DFT results

[DFT-PBEsol] Mn-Pt-Ni compound MnPt4Ni3 (I4/mmm, no. 139): formation enthalpy = -0.2 eV atom⁻¹
[r2SCAN+rVV10] CaSn2Bi2 (R-3m): CIELAB lightness = 83, redness (a*) = 0.00, b* (CIELAB color) = -5, C* = 5
[DFT-r2SCAN] Ta-W-Pd compound Ta4W3Pd (Pmmm, no. 47): second-order elastic constant C11 = 381 GPa, second-order elastic constant C12 = 184 GPa, second-order elastic constant C13 = 190 GPa, second-order elastic constant C22 = 365 GPa, second-order elastic constant C23 = 181 GPa, second-order elastic constant C33 = 372 GPa
[DFT-PBEsol] Mg3Zn2Cd4Se9 (magnesium zinc cadmium selenide) (Cm, no. 8): directional harmonic mean hole mass ⟨1/m_h*⟩⁻¹ = 0.254 m_e, mixing enthalpy with respect to P3m1 MgCd2Se3 and P3m1 MgZn2Se3 = -0.502 meV/atom
[DFT-r2SCAN] Cu-Au-Zn compound CuAuZn2 (Pmmn, no. 59): real part of the dielectric constant at a wavelength of 633 nm = -16, imaginary part of the dielectric function at 633 nm = 7.9
[DFT-r2SCAN] Hf4GaP (hafnium gallium phosphide) (I422, no. 97): imaginary part of the dielectric constant due to interband transitions at 0.5 eV = 46, imaginary part of the dielectric constant due to interband transitions at 0.75 eV = 29, imaginary part of the dielectric constant due to interband transitions at 1 eV = 26, imaginary part of the dielectric constant due to interband transitions at 1.25 eV = 22, imaginary part of the dielectric constant due to interband transitions at 1.5 eV = 19, imaginary part of the dielectric constant due to interband transitions at 2 eV = 16
[DFT-r2SCAN] Mn3FeGe2 (manganese iron germanide) (Ibam, no. 72): fractional change in magnetic moment per fractional change in volume = 0.77, bulk modulus (K) = 92.8 GPa
[DFT-r2SCAN] GaAl7O12 (gallium aluminum oxide) (R-3, no. 148), V_Ga^× center, Ga-rich conditions: formation energy without structural relaxation = 10.73 eV, change in net magnetic moment = 3 μB
[DFT-r2SCAN] Y-Cu-Ga compound Y4CuGa3 (P4/mmm, no. 123): absorption cross section per unit volume of a small sphere in water from 400 to 700 nm = 14 μm²/μm³, absorption cross section per unit volume of a small sphere in water from 700 to 1350 nm = 3.7 μm²/μm³
[r2SCAN+rVV10] CsNdS2 (cesium neodymium sulfide) (P63/mmc, no. 194), temp. 600 K: cubic-to-harmonic force ratio in percent at classical thermal displacements = 29, percent 4-phonon contribution to τ⁻¹ of heat-carrying phonons = 15, percentage of lattice thermal conductivity from wave-like tunnelling = 6
[DFT-PBEsol] Sr2HfTiO6 (strontium hafnium titanium oxide) (P4mm, no. 99): density = 6.431 g/cm3, nearest-neighbor distance averaged over all atoms = 2.118 Å, a = 4.007 Å, lattice parameter c = 8.000 Å, ⟨d_NN⟩ (Hf site, 6-fold coordination) = 2.032 Å
[DFT-r2SCAN] ScCrSi (scandium chromium silicide) (Pnma, no. 62): Curie–Weiss temperature = -1370 K